Simulation summary

FeMnW (Imma, orthorhombic); r2SCAN; mean Bader basin volume V_Bader of W: 16.3 Å3; mean Bader basin volume V_Bader of Mn: 10.7 Å3; mean Bader basin volume V_Bader of Fe: 11.3 Å3
SrCuCmSe3 (Cmcm, orthorhombic); HSE06; calculated lowest direct bandgap: 2.20 eV; calculated band gap in the presence of spin-orbit coupling: 1.81 eV
SrZnO2(001) with a Cd(0001) overlayer; r²SCAN+rVV10 with HSE06 band edges (remark: this method failed a lab check: a barrier's change between two metals on one substrate); φ_Bn: 0.526 eV; φ_Bp: 3.33 eV
AuAg3La4 (Pm, monoclinic); r2SCAN; elastic tensor component C11: 81.7 GPa; elastic tensor component C12: 48.6 GPa; elastic tensor component C13: 52.4 GPa; elastic tensor component C22: 84.6 GPa; elastic tensor component C23: 42.0 GPa; elastic tensor component C33: 67.5 GPa